First-principles data

Ga2SeS [P6_3mc] was studied in MACE-MPA-0+D3(BJ) (machine-learned potential), where its volume of the unit cell (8 atoms) equals 189.0 Å³. MoSi2C3 [Imm2] was studied in MACE-MPA-0 (machine-learned potential), where its volume of the unit cell (Z = 2) equals 137.6 Å³. Within PBE, NiAgCu2 [P2/m] is found to have a cell volume (Z = 1) of 52.73 Å³ and a volume per atom of 13.18 Å³. Within r²SCAN, CsKS [Pnma] is found to have a volume of the unit cell of 420.8 Å³ and a number of formula units Z of 4. CaCd2P2 [P-3m1] was studied in PBEsol, where its unit cell volume (Z = 1) equals 108.2 Å³. Within PET-OMAD-S (machine-learned potential), MoP [P63/mmc] is found to have a unit cell volume of 56.31 Å³ and a number of formula units Z of 2. Within r²SCAN, MgGeAsP [I2_12_12_1] is found to have a unit cell volume of 372.1 Å³ and a number of atoms in the cell of 16. Within r²SCAN, Pt14CuGe [P2/m] is found to have a conventional cell volume (16 atoms) of 240.8 Å³. Li3Ti3Ir3SnSi2 [Imm2] was studied in r²SCAN, where its cell volume V equals 334.8 Å³, its number of formula units Z equals 2 and its volume per atom equals 13.95 Å³. Ti3HfCN3 [I4mm] was studied in SG4, where its volume of the conventional unit cell equals 160.5 Å³ and its number of formula units Z equals 2. MgCu2O3 [Pmmn] was studied in PBEsol, where its volume of the unit cell (Z = 2) equals 119.1 Å³. Cs3Bi2CuS5 [R3m] was studied in r2SCANh, where its unit cell volume (hexagonal axes) equals 959.6 Å³ and its number of atoms in the cell equals 33.